{"compound": "fcc erbium metal", "method": "DFT (PBEsol)", "remark": "not the ground state", "unit-cell volume [Å³]": 121.5, "number of atoms in the cell": 4}
{"compound": "Mg₃ReH₇", "space_group": "P6₃/mmc, hexagonal", "method": "r2SCAN meta-GGA", "unit-cell volume [Å³]": 212.5, "number of formula units Z": 2}
{"compound": "Ga₃B₄N₆As", "space_group": "R3m, rhombohedral", "method": "r2SCAN meta-GGA", "unit-cell volume (hexagonal axes) [Å³]": 394.1, "number of atoms in the cell": 42, "volume per atom [Å³]": 9.384}
{"compound": "EuMg₂Au₄", "space_group": "I4/mmm, tetragonal", "method": "r2SCAN meta-GGA", "unit-cell volume [Å³]": 280.6, "number of atoms in the cell": 14}
{"compound": "Ti₃NiGe₂Si₂", "space_group": "Pmm2, orthorhombic", "method": "r2SCAN meta-GGA", "unit-cell volume [Å³]": 118.4, "number of atoms in the cell": 8}
{"compound": "SrAu₂SiS₃Se", "space_group": "P1, triclinic", "method": "HSE06 hybrid DFT", "unit-cell volume (Z = 1) [Å³]": 205.4, "volume per atom [Å³]": 25.67}
{"compound": "La₆BiSbO₆", "space_group": "Cm, monoclinic", "method": "DFT (PBEsol)", "unit-cell volume [Å³]": 606.3, "number of formula units Z": 2}
{"compound": "W₂Mn₄GeSi", "space_group": "P4/mmm, tetragonal", "method": "PET-OMat-S (machine-learned potential)", "unit-cell volume [Å³]": 100.5, "number of formula units Z": 1, "volume per atom [Å³]": 12.56}
{"compound": "VTi₂Si₃C₆", "space_group": "P3m1, trigonal", "method": "DFT (PBEsol)", "unit-cell volume [Å³]": 136.1, "number of atoms in the cell": 12, "volume per atom [Å³]": 11.34}
{"compound": "HfTi3N4", "space_group": "Pm-3m", "method": "DFT-LDA", "unit-cell volume [Å³]": 78.01, "number of formula units Z": 1, "volume per atom [Å³]": 9.751}
{"compound": "Cs4Au2PBi", "space_group": "Amm2", "method": "r2SCAN meta-GGA", "unit-cell volume [Å³]": 639.8, "number of formula units Z": 2}
{"compound": "IrPtGeSi", "space_group": "Pmn2₁, orthorhombic", "method": "r2SCAN meta-GGA", "unit-cell volume [Å³]": 122.0, "number of formula units Z": 2, "volume per atom [Å³]": 15.26}
{"compound": "Mg₂BeHg₉S₆Te₆", "space_group": "Cm, monoclinic", "method": "DFT (PBEsol)", "unit-cell volume [Å³]": 1359, "number of formula units Z": 2}
{"compound": "cubic dicalcium germanide", "method": "r2SCAN meta-GGA", "unit-cell volume (12 atoms) [Å³]": 369.0}
{"compound": "CrTiSi3C5", "space_group": "P3m1", "method": "DFT (PBEsol)", "unit-cell volume [Å³]": 109.7, "number of formula units Z": 1, "volume per atom [Å³]": 10.97}
{"compound": "La2V2O3Te2", "space_group": "I4/mmm", "method": "r2SCAN meta-GGA", "unit-cell volume (18 atoms) [Å³]": 348.7}
{"compound": "Fe₂Co₃Cu₃", "space_group": "P4̄m2, tetragonal", "method": "EAM (force field)", "unit-cell volume (Z = 1) [Å³]": 92.68}
{"compound": "TiB4", "space_group": "C2/m", "method": "r2SCAN meta-GGA", "unit-cell volume [Å³]": 163.0, "number of formula units Z": 4}
{"compound": "LaYTe₆", "space_group": "Amm2, orthorhombic", "method": "PBE+D3(BJ)", "unit-cell volume [Å³]": 478.2, "number of atoms in the cell": 16}
{"compound": "Nb₆AsPS₁₂", "space_group": "Pm, monoclinic", "method": "PET-MAD-S 1.6 (machine-learned potential)", "unit-cell volume [Å³]": 374.4, "number of atoms in the cell": 20}
{"compound": "ZrTiIr₆", "space_group": "Fm3̄m, cubic", "method": "DFT (PBEsol)", "unit-cell volume [Å³]": 469.7, "number of formula units Z": 4}
{"compound": "NiPd3InBi", "space_group": "P3m1", "method": "r2SCAN meta-GGA", "unit-cell volume [Å³]": 101.9, "number of formula units Z": 1}
{"compound": "Nb₈O₉N₇", "space_group": "P1, triclinic", "method": "r2SCAN meta-GGA", "unit-cell volume (24 atoms) [Å³]": 257.3, "volume per atom [Å³]": 10.72}
{"compound": "Na₄Sn₅O₁₂", "space_group": "P1̄, triclinic", "method": "HSE06 hybrid DFT", "unit-cell volume (Z = 2) [Å³]": 590.1, "volume per atom [Å³]": 14.05}
{"compound": "MoO3", "space_group": "Pm-3m", "method": "DFT (PBE)", "remark": "doubtful", "unit-cell volume [Å³]": 55.70, "number of formula units Z": 1}
{"compound": "aluminium nitride", "space_group": "R3̄, rhombohedral", "method": "r2SCAN meta-GGA", "unit-cell volume (hexagonal axes, 36 atoms) [Å³]": 426.2, "volume per atom [Å³]": 11.84}
{"compound": "SmLaSb₂Te₂", "space_group": "P4mm, tetragonal", "method": "DFT (PBEsol)", "unit-cell volume [Å³]": 175.2, "number of atoms in the cell": 6}
{"compound": "NaTlCdS2", "space_group": "C2/m", "method": "BEEF-vdW", "unit-cell volume [Å³]": 548.8, "number of formula units Z": 4}
{"compound": "InB₄N₃P₂", "space_group": "Imm2, orthorhombic", "method": "DFT (PBEsol)", "unit-cell volume (Z = 2) [Å³]": 198.7, "volume per atom [Å³]": 9.934}
{"compound": "Ca₆AgAl", "space_group": "I4/mmm, tetragonal", "method": "r2SCAN meta-GGA", "unit-cell volume (16 atoms) [Å³]": 545.9}
{"compound": "Cr₃ReFe₂Al₂", "space_group": "Fmmm, orthorhombic", "method": "r2SCAN meta-GGA", "unit-cell volume (32 atoms) [Å³]": 382.0}
{"compound": "C₃H₃BrN₂O₃", "space_group": "P2₁/m, monoclinic", "method": "rVV10", "unit-cell volume (Z = 2) [Å³]": 280.8}